Simulation summary

r²SCAN+U predicts that LiMnF4·H2O in Pnma has a F rms displacement from equilibrium along a, ⟨u_a²⟩^(1/2), at 298 K of 0.116 angstrom, a root mean square displacement (RMSD) of F along the crystallographic b axis at 298 K of 0.110 angstrom and a u_rms of F along c at 298 K of 0.130 angstrom.